Simulation summary

CaFeV(P₂O₇)₂ [P1] was studied in r2SCAN+U, where its effective DOS Nv (T = 300 K) equals 5.9e+20 per cm³, its separation of the two highest valence bands in the VBM spin channel equals 0.14 eV and its splitting between the highest spin-up and highest spin-down valence states equals 1.62 eV.
Ca₂CrHfO₆ [P2₁/c] was studied in r2SCAN+U, where its effective DOS Nv (T = 300 K) equals 6.5e+20 per cm³, its separation of the two highest valence bands in the VBM spin channel equals 0.00 eV and its splitting between the highest spin-up and highest spin-down valence states equals 0.78 eV.
Within r2SCAN+U, Fr₂LiCr₃F₁₂ [R-3m] is found to have an effective DOS Nv (T = 300 K) of 2.3e+21 per cm³, a separation of the two highest valence bands in the VBM spin channel of 0.00 eV and a splitting between the highest spin-up and highest spin-down valence states of 1.89 eV.
Ce2Hf2O5Se2 [I4/mmm] was studied in r2SCAN, where its effective DOS Nv (T = 300 K) equals 1.2e+20 per cm³, its separation of the two highest valence bands in the VBM spin channel equals 0.01 eV and its splitting between the highest spin-up and highest spin-down valence states equals 1.52 eV.
Within r2SCAN, RbMnPuO₆ [P312] is found to have an effective DOS Nv (T = 300 K) of 2.5e+20 per cm³, a separation of the two highest valence bands in the VBM spin channel of 0.00 eV and a splitting between the highest spin-up and highest spin-down valence states of 0.46 eV.
Within r2SCAN+U+rVV10, MnF5 [Pbcm] is found to have an effective DOS Nv (T = 300 K) of 1.2e+20 per cm³, a separation of the two highest valence bands in the VBM spin channel of 0.00 eV and a splitting between the highest spin-up and highest spin-down valence states of 0.57 eV.
Within r2SCAN+U, Tl₂InUI₆ [R3] is found to have an effective DOS Nv (T = 300 K) of 6.2e+19 per cm³, a separation of the two highest valence bands in the VBM spin channel of 0.04 eV and a splitting between the highest spin-up and highest spin-down valence states of 0.67 eV.
Within r2SCAN+U, Ge₂VO₆ [P2₁/c] is found to have an effective DOS Nv (T = 300 K) of 3.3e+20 per cm³, a separation of the two highest valence bands in the VBM spin channel of 0.00 eV and a splitting between the highest spin-up and highest spin-down valence states of 1.50 eV.
Within r2SCAN+rVV10, Li₂NpBr₆ [P-31m] is found to have an effective DOS Nv (T = 300 K) of 5.7e+19 per cm³, a separation of the two highest valence bands in the VBM spin channel of 0.23 eV and a splitting between the highest spin-up and highest spin-down valence states of 0.84 eV.
Within r2SCAN, LiNp₅S₈ [P1] is found to have an effective DOS Nv (T = 300 K) of 3e+20 per cm³, a separation of the two highest valence bands in the VBM spin channel of 0.01 eV and a splitting between the highest spin-up and highest spin-down valence states of 1.46 eV.
CsTl₂V₃F₁₂ [R-3m] was studied in r2SCAN+U, where its effective DOS Nv (T = 300 K) equals 2.8e+20 per cm³, its separation of the two highest valence bands in the VBM spin channel equals 0.17 eV and its splitting between the highest spin-up and highest spin-down valence states equals 2.48 eV.
CsBaCrO₄ [P2₁/m] was studied in r2SCAN+U, where its effective DOS Nv (T = 300 K) equals 3.7e+20 per cm³, its separation of the two highest valence bands in the VBM spin channel equals 0.00 eV and its splitting between the highest spin-up and highest spin-down valence states equals 2.46 eV.
MgVF6 [P-1] was studied in r2SCAN+U, where its effective DOS Nv (T = 300 K) equals 1.2e+21 per cm³, its separation of the two highest valence bands in the VBM spin channel equals 2.56 eV and its splitting between the highest spin-up and highest spin-down valence states equals 2.64 eV.
Within r2SCAN+rVV10, Rb₂NiTiS₄ [P-1] is found to have an effective DOS Nv (T = 300 K) of 9.4e+20 per cm³, a separation of the two highest valence bands in the VBM spin channel of 0.00 eV and a splitting between the highest spin-up and highest spin-down valence states of 0.01 eV.
RbTiCl₄ [C2/c] was studied in r2SCAN+U+rVV10, where its effective DOS Nv (T = 300 K) equals 1e+20 per cm³, its separation of the two highest valence bands in the VBM spin channel equals 0.02 eV and its splitting between the highest spin-up and highest spin-down valence states equals 1.50 eV.
Within r2SCAN+rVV10, C₃H₉Cl₂CuNO₂ [P2₁/c] is found to have an effective DOS Nv (T = 300 K) of 3.2e+20 per cm³, a separation of the two highest valence bands in the VBM spin channel of 0.00 eV and a splitting between the highest spin-up and highest spin-down valence states of 0.19 eV.
Within r2SCAN, CuZnMo₂O₈ [P1] is found to have an effective DOS Nv (T = 300 K) of 6e+20 per cm³, a separation of the two highest valence bands in the VBM spin channel of 0.04 eV and a splitting between the highest spin-up and highest spin-down valence states of 0.56 eV.
Li₄CrF₇ [F-43m] was studied in r2SCAN+U, where its effective DOS Nv (T = 300 K) equals 3e+21 per cm³, its separation of the two highest valence bands in the VBM spin channel equals 0.00 eV and its splitting between the highest spin-up and highest spin-down valence states equals 2.03 eV.
KAgNpS₃ [Cmcm] was studied in r2SCAN, where its effective DOS Nv (T = 300 K) equals 2.5e+20 per cm³, its separation of the two highest valence bands in the VBM spin channel equals 0.00 eV and its splitting between the highest spin-up and highest spin-down valence states equals 0.42 eV.
TaNb(PO₄)₃ [R3c] was studied in r2SCAN, where its effective DOS Nv (T = 300 K) equals 9.7e+19 per cm³ and its separation of the two highest valence bands in the VBM spin channel equals 0.10 eV.
C₁₈H₁₆CoN₁₄O₂ [P-1] was studied in r2SCAN+rVV10, where its effective DOS Nv (T = 300 K) equals 6.9e+20 per cm³, its separation of the two highest valence bands in the VBM spin channel equals 0.01 eV and its splitting between the highest spin-up and highest spin-down valence states equals 0.34 eV.
Within r2SCAN+U, Mg2FeRuO6 [R3] is found to have an effective DOS Nv (T = 300 K) of 4.2e+20 per cm³, a separation of the two highest valence bands in the VBM spin channel of 0.15 eV and a splitting between the highest spin-up and highest spin-down valence states of 0.35 eV.
Cs₂UI₂Br₄ [I4/mmm] was studied in r2SCAN+U, where its effective DOS Nv (T = 300 K) equals 6.4e+20 per cm³, its separation of the two highest valence bands in the VBM spin channel equals 0.00 eV and its splitting between the highest spin-up and highest spin-down valence states equals 0.31 eV.
Li₄GeRuO₆ [C2] was studied in r2SCAN, where its effective DOS Nv (T = 300 K) equals 1.7e+20 per cm³, its separation of the two highest valence bands in the VBM spin channel equals 2.32 eV and its splitting between the highest spin-up and highest spin-down valence states equals 0.67 eV.